Calculated properties

tetragonal GdPdSb2 in P4/nmm by DFT (r2SCAN) => incompressibility 72 GPa
AlSb(110) [F-43m]/TlSbTe2(10-14) [R-3m] by r²SCAN+rVV10 => work of separation (WoS) 0.74 J m⁻², minimum interfacial distance 2.67 angstrom, interfacial dipole shift 0.41 eV
monoclinic C7H10N2O6 in P2_1 by r²SCAN+rVV10 shifted to the HSE06 gap => direct absorption edge (α = 1 μm⁻¹) 6.12 eV, calculated energy difference ΔE (absorption onset minus band gap) 0.08 eV, direct absorption edge (α = 10 μm⁻¹) 6.19 eV, linear absorption coefficient (direct transitions, 589 nm) 0.00 per μm, photovoltaic efficiency limit of a 0.5 μm film from direct optical transitions 0.0 %
cubic MoAlF6 in Fm-3m by DFT (r2SCAN) => highest spin magnetic moment among all atomic sites 2.597 μ_B
Ti2CrNiIr2Al2 in P-4m2 by DFT (r2SCAN) => electric field gradient Vzz at Ti -0.09 ×10²¹ V/m², magnitude of CQ(Ti) 0.521 MHz, highest nuclear quadrupole resonance frequency of titanium 0.111 MHz, electric field gradient Vzz at Cr 0.43 ×10²¹ V/m², Cr quadrupolar asymmetry parameter ηQ 0.00
Ba2Au3Zn2 in Cmcm by DFT (r2SCAN) => ρλ product along the least favorable axis 25.7 ×10⁻¹⁶ Ω m²
SrPb5Si2Cl4 in C2/m by HISS => maximum phonon frequency at Γ (simulation cell) 321.2 cm-1
orthorhombic ZnGa2Se2S2 in Cmm2, 1/1 superlattice by DFT (r2SCAN) => electron effective mass m* 0.20 m_0
orthorhombic LaYO3 in Pnma, O_i by hybrid DFT (HSE06) (remark: further charges may be stable) => ε(2−/0) − Ev 2.26 eV, Ec − ε(2−/0) 4.07 eV
cubic ErTl3 in Pm-3m by DFT (r2SCAN) => shear modulus μ 16.3 GPa, Young's modulus E 44.7 GPa, Poisson ratio 0.37, crystal density 12.5 g/cm^3, modulus of hydrostatic compression 55.9 GPa, universal anisotropic index 0.42
monoclinic Sr2Hf3O8 in C2/m by DFT (r2SCAN) => Frohlich mass (hole) 3.3 m_0, Fröhlich effective mass for electrons 1.4 m_0
monoclinic RbSmP4O12 in C2/c, at 300 kelvin by DFT (r2SCAN) => lattice thermal conductivity 1.4 W m⁻¹ K⁻¹, κL (isotopically pure) 1.4 W m⁻¹ K⁻¹, lattice thermal conductivity of a polycrystal with 100 nm grains 1.2 W m⁻¹ K⁻¹, lattice heat diffusivity 0.70 mm²/s, heat capacity at constant volume (Cv) 1.95 MJ/(m³ K), anharmonic phonon line width in % of frequency (heat-capacity-weighted average) 2.8
BaB2S4 in Cc, (010) surface, ending in S over Ba by DFT (r2SCAN) => calculated electronic band gap of the surface 3.03 eV
orthorhombic MnFe2CoNi in Fmm2, +2% uniaxial strain parallel to [010] by hybrid DFT (HSE06) => electronic density of states near the Fermi level (within about 0.2 eV) 0.365 states/eV per atom, spin polarisation in the vicinity of the Fermi level -43.28 %, highest spin magnetic moment among all atomic sites 3.546 μ_B
tetragonal LiCaMnH8 in I-4 by DFT (r2SCAN) => electron effective mass mn* (density of states) 1.6 m_0, effective conduction band density of states (300 K) 4.9e+19 per cm³, energy difference between the first and second conduction bands 1.86 eV, mh* 9.1 m_0, hole density-of-states effective mass 17 m_0, 300 K effective density of valence-band states NV 1.7e+21 per cm³
orthorhombic Fe5In2Si in Fmmm by DFT (r2SCAN) (remark: not the ground state; doubtful: it includes the strain energy of another functional's geometry) => ΔHf 0.3 eV per atom